DFT results

According to r2SCAN meta-GGA, cubic indium zinc sulfide (Fd-3m) (evaluated at temperature T = 600 K) has an upper cut-off frequency enclosing 50% of the integrated spectral thermal conductivity κ(ω) for 100 nm grains of 49 cm^-1 and an upper cut-off frequency enclosing 90% of the integrated spectral thermal conductivity κ(ω) for 100 nm grains of 119 cm^-1.
At the r2SCAN+rVV10 level, ZrSeS2 (P21/m) shows a Vzz at the Zr nucleus of 0.95 ×10²¹ V/m², an EFG asymmetry parameter η at the Zr site of 0.19, a modulus of the zirconium nuclear quadrupole coupling e²Qq/h of 4.06 MHz, a highest-frequency Zr NQR line of 1.21 MHz, a Vzz at the Se nucleus of -3.81 ×10²¹ V/m² and an EFG asymmetry parameter η at the Se site of 0.81.
According to r2SCAN meta-GGA, BeHgS2 (Pna21) has a high-frequency edge of the phonon DOS of 581 cm^-1, a frequency of the uppermost LO branch as q → 0 of 581 cm^-1, a first moment of the normalized phonon density of states of 265 cm^-1, a θD (from mean phonon frequency) of 508 K, a largest phonon band gap of 121 cm^-1 and a vibrational zero-point energy of 49.2 meV per atom.
According to MACE-MPA-0+D3(BJ) (machine-learned potential), GeInBiSe (P3m1) has a bulk elastic modulus of 37 GPa.
At the r2SCAN+rVV10 level, Sn–Hf–Al–O glass (19.3 at.% Sn, 7.9 at.% Hf, 7.3 at.% Al and 65.5 at.% O) (remark: a learned potential made the glass; this method failed its lab check; its conductivities tend to be low) shows a 100 K thermal conductivity by the Allen-Feldman (AF) method of 0.402 W/m-K, a 150 K thermal conductivity by the Allen-Feldman (AF) method of 0.551 W/m-K, a 200 K thermal conductivity by the Allen-Feldman (AF) method of 0.662 W/m-K, a 250 K thermal conductivity by the Allen-Feldman (AF) method of 0.742 W/m-K, a 400 K thermal conductivity by the Allen-Feldman (AF) method of 0.873 W/m-K and a 500 K thermal conductivity by the Allen-Feldman (AF) method of 0.914 W/m-K.
At the HSE06 hybrid DFT level, ZnSrCsCl5 (C2/c) shows a calculated minimum direct band gap of 6.19 eV and a calculated band-gap energy (incl. SOC) of 6.16 eV.
At the SG4 level, HfSnO3 (R3m) shows a reciprocal of the direction-averaged inverse hole effective mass of 0.824 mₑ.
At the r2SCAN meta-GGA level, ZrScN2 (P4/mmm) shows a position of the reflectivity dip of 490 nm and a reflectivity at the dip wavelength of 1 %.